crystal & space group & functional & principal component of the electric field gradient at the copper site [×10²¹ V/m²] & ηQ(Cu) & Cu quadrupolar coupling magnitude [MHz] & highest-frequency Cu NQR line [MHz] \\
\hline
Pt2Cu & Cmcm & r²SCAN & 1.14 & 0.07 & 6.08 & 3.04 \\